DFT results

r2SCAN + SOC run on Ni5Pt (Cmmm, #65) finished: spin-only saturation magnetization μ₀M_s = 0.74 T
r2SCAN run on NiAs-type CoS (P63/mmc) finished: plasma energy = 2.67 eV, v_F,rms = 2.67 ×10⁵ m/s, figure of merit ρ_0λ = 19.7 ×10⁻¹⁶ Ω m², lowest plasma frequency ω_p = 2.17 eV, maximum plasma frequency = 3.47 eV, figure of merit ρλ along the optimal transport axis = 12.4 ×10⁻¹⁶ Ω m²
LAK run on Fe2Zn2Ge (P-3m1, #164) (remark: doubtful: it includes the strain energy of another functional's geometry) finished: ΔH_f = 0.17 eV atom⁻¹
r2SCAN+rVV10 with HSE06 band edges run on HgCd3Cl8 (R-3m), interstitial Hg (remark: further charges may be stable) finished: (+1/+2) defect level above the top of the valence band = 2.24 eV, (+1/+2) defect level below the bottom of the conduction band = 1.54 eV, (0/+1) defect level above the top of the valence band = 2.38 eV, (0/+1) defect level below the bottom of the conduction band = 1.39 eV
r2SCAN run on Y2Rh5ZnGa2 (P4/mbm, #127) finished: unscreened Drude plasma frequency ħω_p = 3.86 eV, lowest unscreened intraband plasma energy over electric-field directions = 3.20 eV, position of the lowest plasmon resonance = 12.31 eV, LSPR quality factor −ε′/ε″ (λ = 633 nm) = 0.22, solar energy absorption of an opaque layer = 43 %, visible light transmittance of a 10 nm film = 27 %
r2SCAN run on InCuFe2S4 (I-42m) finished: electronic density of states near the Fermi level (within about 0.2 eV) = 0.250 states/eV per atom, maximum spin magnetic moment on a single atom = 3.091 μB
r2SCAN+rVV10 with HSE06 band edges run on Pnma Ca3AsN(100) on F-43m GaP(110) finished: band offset VBM(Ca3AsN) − VBM(GaP) = 0.726 eV, band offset CBM(Ca3AsN) − CBM(GaP) = 0.144 eV
PBEsol run on Ca2MgH6 (P-3m1) finished: harmonic mean of the directional hole effective masses = 0.350 mₑ, Voigt–Reuss–Hill shear modulus = 44.49 GPa, Young's modulus (Voigt–Reuss–Hill average) = 105.0 GPa, single-crystal elastic constant C11 = 108.0 GPa, single-crystal elastic constant C12 = 17.41 GPa
r2SCAN run on InAlN2 (Pna21), (010) surface, ending in N over InAl finished: specific surface energy = 1.95 J/m2
vdW-DF2 run on Ta3Mn2Ag (P4/mmm, #123), fixed Hf3Mn2Ag cell finished: electronic density of states near the Fermi level (within about 0.2 eV) = 0.860 states/eV per atom
DD-RSH-CAM run on 6H-zinc sulfide, F_S, 2b site (1/3, 2/3, 0.29) finished: (-1/+1) defect level above the top of the valence band = 3.13 eV, (-1/+1) defect level below the bottom of the conduction band = 0.98 eV
r2SCAN run on ReBe22 (Fd-3m) finished: small-sphere absorption in water over the 400–700 nm range = 13 μm²/μm³, small-sphere absorption in water over the 700–1350 nm range = 5.0 μm²/μm³